Calculated properties

Calculations on holes in PtAu2F6 [P21/c, no. 14] with r²SCAN with spin–orbit coupling (remark: The undoped crystal's own electrons and holes change the coefficient by 10 μV/K or more up to 10¹⁹ per cm³ at 600 K and up to 10²⁰ at 900 K, and the second set's often at heavier doping and lower temperature too. Those values hang on the gap, and on giving electrons and holes the same relaxation time. r2SCAN usually makes a gap too narrow. HSE06 gives these bands a gap of 1.52 eV) yield a Seebeck coefficient at 600 K (doping 1e+18 per cm³) of 263 μV/K, a Seebeck coefficient at 600 K (doping 1e+19 per cm³) of 551 μV/K, a Seebeck coefficient at 600 K (doping 1e+20 per cm³) of 376 μV/K and a Seebeck coefficient at 600 K (doping 1e+21 per cm³) of 186 μV/K. Calculations on electrons in GaGeAsSe [P3m1, no. 156] with r²SCAN with spin–orbit coupling (remark: The undoped crystal's own electrons and holes change the coefficient by 10 μV/K or more up to 10¹⁸ per cm³ at 900 K, and the second set's often at heavier doping and lower temperature too. Those values hang on the gap, and on giving electrons and holes the same relaxation time. r2SCAN usually makes a gap too narrow. HSE06 gives these bands a gap of 1.10 eV) yield a Seebeck coefficient at 600 K (doping 1e+18 per cm³) of -595 μV/K, a Seebeck coefficient at 600 K (doping 1e+19 per cm³) of -400 μV/K, a Seebeck coefficient at 600 K (doping 1e+20 per cm³) of -219 μV/K and a Seebeck coefficient at 600 K (doping 1e+21 per cm³) of -87 μV/K.